Compound; Symmetry; Method; Result
intermetallic TaRhCu2; I4/mmm; vdW-DF; "volume of the unit cell 116.8 Å³; number of atoms in the cell 8"
Cu3InGa2O6; C2/m; PBEsol; "volume of the unit cell 283.1 Å³; number of formula units Z 2"
B2AlP2As; P3m1; PET-MAD-S 1.6 (machine-learned potential); "volume of the unit cell 90.59 Å³; number of atoms in the cell 6"
intermetallic Sc6MgPd5; Immm; r2SCAN; "volume of the unit cell 443.3 Å³; number of formula units Z 2; volume per atom 18.47 Å³"
hafnium molybdenum nitride (Hf5MoN6); P-62m; PBEsol; "volume of the unit cell 133.5 Å³; number of atoms in the cell 12; volume per atom 11.12 Å³"
In2SeS; R3m; BLYP+D3(BJ); "volume of the unit cell (hexagonal axes, 12 atoms) 337.6 Å³; volume per atom 28.13 Å³"
PbCu2MgSe4; I-4; r2SCAN; "volume of the unit cell 397.3 Å³; number of atoms in the cell 16; volume per atom 24.83 Å³"
calcium rhodium nitride (CaRhN); P4/mmm; r²SCAN+SOC; "volume of the unit cell 48.24 Å³; number of atoms in the cell 3"
scandium titanium boride (Sc2TiB5); Cmcm; PBE; "volume of the unit cell (32 atoms) 325.8 Å³; volume per atom 10.18 Å³"
AgCu5; R32; r²SCAN+SOC; "volume of the unit cell (hexagonal axes) 224.6 Å³; number of formula units Z 3"
titanium tantalum niobium carbide (TiTaNbC3); I4mm; PBEsol; "volume of the unit cell 127.9 Å³; number of atoms in the cell 12"
CH3N3O2Se; P-1; PET-MAD-S 1.6+D3(BJ) (machine-learned potential); "volume of the unit cell 234.6 Å³; number of formula units Z 2"
Ni3Si; Pm-3m; LDA; volume of the unit cell (4 atoms) 40.26 Å³
tin silicide (SnSi3); Cmcm; GFN1-xTB (tight binding); "volume of the unit cell 387.7 Å³; number of atoms in the cell 16"
yttrium hafnium antimonide (YHfSb); I4/mmm; SevenNet-0 (machine-learned potential); "volume of the unit cell 301.7 Å³; number of atoms in the cell 12; volume per atom 25.14 Å³"
rubidium mercury fluoride (Rb2HgF4); Amm2; HSE06; volume of the unit cell (Z = 2) 274.1 Å³
hafnium palladium silicide (HfPdSi); Pnma; PET-OMAD-S (machine-learned potential); "volume of the unit cell 189.3 Å³; number of formula units Z 4; volume per atom 15.77 Å³"
bismuth chromium oxide (BiCrO3); R3m; r²SCAN+U; "volume of the unit cell (hexagonal axes) 184.8 Å³; number of formula units Z 3; volume per atom 12.32 Å³"
titanium beryllium phosphide (Ti3BeP2); Pnma; r2SCAN; "volume of the unit cell 316.8 Å³; number of atoms in the cell 24"
intermetallic TiAg2In; P4mm; PET-OMAD-S (machine-learned potential); volume of the unit cell (4 atoms) 70.57 Å³
Nb5Mn; Cmmm; PET-OMat-S (machine-learned potential); "volume of the unit cell 205.1 Å³; number of atoms in the cell 12"
magnesium tin zinc oxide (MgSnZn8O10); P-4; SevenNet-l3i5 (machine-learned potential); "volume of the unit cell (20 atoms) 260.2 Å³; volume per atom 13.01 Å³"
demicheleite-(I) (BiSI); -; LDA; volume of the unit cell (12 atoms) 348.4 Å³
Ga2Al4N3As3; Cm; PET-OMat-S (machine-learned potential); volume of the unit cell (Z = 2) 393.5 Å³